Simulation summary

compound	symmetry	theory	band gap by HSE06 [eV]
MnB2O4	#15	HSE06	5.88
Rb2MnPdBr6	#127	HSE06	1.29
Tl2Pb3Se4	P-3m1	HSE06	0.64